Calculated properties

- La3C2Br3 (No. 20): r²SCAN+rVV10 sunlight absorbed by an opaque piece 70 %, daylight through a 10 nm film 49 %, width of hyperbolic range 0.00 eV, mean interband ε2 from 800 to 2500 nm 7.3